crystal & space group & method & atomic volume [Å³/atom] \\
\hline
cubic Fr2CuAsCl6 & No. 225 & r²SCAN+rVV10 & 26.1 \\